[r2SCAN+U+rVV10] MnH₂Cl₂ [C2/m]: Mn atomic magnetic moment μ(Mn) = 4.50 μ_B, Cl atomic magnetic moment μ(Cl) = 0.08 μ_B
[HSE06] PbZn₃S₄ [P4̄3m]: E_f = -0.7 eV/atom
[HSE06] Ag₂PbMnCl₆ [R3̄], (112̄0) surface, 13.3 Å thick: net magnetization = 0.5 μB per atom
[r2SCAN] Sc₆P₂O [P2₁/c]: G = 62.8 GPa, elastic modulus (E) = 154 GPa, transverse contraction ratio = 0.23, crystallographic density D_x = 3.58 g/cc, bulk modulus under hydrostatic loading = 94.1 GPa, universal anisotropy = 0.37
[r2SCAN+rVV10] HgIn₄I₂Br₂ [C2/m]: energy above hull (E_hull) = 34 meV per atom, cohesive energy = 2.44 eV/atom, crystallographic density D_x = 5.88 g/cc, heat of formation with spin-orbit effects included = -0.514 eV/atom
[r2SCAN] Cu₂AuSi [Pmmm]: principal component of the electric field gradient at the copper site = -2.79 ×10²¹ V/m², η of the EFG at Cu = 0.12, Cu quadrupolar coupling constant C_Q (absolute value) = 14.8 MHz, highest Cu NQR frequency = 7.44 MHz, principal component of the electric field gradient at the silicon site = 1.88 ×10²¹ V/m², η of the EFG at Si = 0.67
[r2SCAN] hilgardite-1A (Ca₂B₅O₉Cl·H₂O): principal component of the electric field gradient at the chlorine site = 2.66 ×10²¹ V/m², η of the EFG at Cl = 0.30, Cl quadrupolar coupling constant C_Q (absolute value) = 5.25 MHz, highest Cl NQR frequency = 2.66 MHz
[HSE06] Ti₀.₆₂₅Hf₀.₃₇₅O₂ [Pbca], random alloy: calculated electronic band gap = 4.2 eV
[r2SCAN] CuAl₂O₄ (copper aluminate) [I4₁/amd], at T = 300 K: ω at 50% κ_ph accumulation (100 nm grains) = 153 cm^-1, ω at 90% κ_ph accumulation (100 nm grains) = 441 cm^-1
[r2SCAN+rVV10] BaSr₂Ge₃S₉ [P1̄]: average QTAIM atomic volume of Ba = 28.1 Å³, average QTAIM atomic volume of Sr = 19.3 Å³, average QTAIM atomic volume of Ge = 12.8 Å³, average QTAIM atomic volume of S = 31.3 Å³
[r2SCAN+rVV10] SbSe₂ [C2/m]: G = 14 GPa, elastic modulus (E) = 36 GPa
[HSE06] Li₂Pd(OH)₆ [P3̄]: calculated electronic band gap = 3.9 eV
[r2SCAN] Sr₅RhAu₂ [C2/c]: average QTAIM atomic volume of Sr = 24.8 Å³, average QTAIM atomic volume of Rh = 45.8 Å³, average QTAIM atomic volume of Au = 51.2 Å³
[r2SCAN] Sc4TiSb5 [I4/mmm]: partial DOS of Sc 3d states at E_F per eV and Sc atom = 0.28, partial DOS of Ti 3d states at E_F per eV and Ti atom = 2.02, partial DOS of Sb 5s states at E_F per eV and Sb atom = 0.003, partial DOS of Sb 5p states at E_F per eV and Sb atom = 0.12
[r2SCAN+rVV10] C₆H₁₈FeHgN₄S₅Sb₂ [P1̄]: bulk elastic modulus = 18 GPa
[r2SCAN+U] hexagonal cesium nickel fluoride: principal component of the electric field gradient at the cesium site = 4.60 ×10²¹ V/m², η of the EFG at Cs = 0.00, Cs quadrupolar coupling constant C_Q (absolute value) = 0.381 MHz, highest Cs NQR frequency = 0.082 MHz, principal component of the electric field gradient at the nickel site = -0.33 ×10²¹ V/m², η of the EFG at Ni = 0.00